Within r2SCAN+rVV10, SnBiAs (space group C2/m) is found to have a reflectance (450 nm) of 58 %, a reflectance (550 nm) of 54 %, a reflectance (633 nm) of 52 % and a reflectance (650 nm) of 52 %. A manganese substitutional on magnesium in orthorhombic MgSiP2 (space group Pna2_1, #33) was studied in r2SCAN with HSE06 band edges (remark: further charges may be stable), where its transition level above valence band (0/-1) equals 2.44 eV and its transition level below conduction band (0/-1) equals 0.10 eV. Within r2SCAN, monoclinic LiDyO2 (space group P2_1/c, #14) is found to have an elastic constant (C44) of 57.7 GPa, an elastic constant (C55) of 63.0 GPa, an elastic constant (C66) of 49.4 GPa, an elastic constant (C15) of 35.9 GPa, an elastic constant (C25) of 4.1 GPa and an elastic constant (C35) of 25.1 GPa. Within r2SCAN, orthorhombic SrGa2Sn3 (space group Pnma, #62) is found to have a net moment of 0.00 μB/atom.